Computed values

compound & theory & formation energy of the Frenkel defect [eV] & Ω$_{rel}$ (pair) [Å^3] \\
\hline
Al primary knock-on atom in GaP strained by +1.9% & PBEsol & 4.95 & 0.644 \\